Calculated properties

| Formula | Symmetry | Method | Remark | Energy of mixing from Si and C in the Fd-3m structure [meV/atom] |
|---|---|---|---|---|
| Si3C | P-4m2 | LDA | doubtful: it includes the strain energy of another functional's geometry | 271.5 |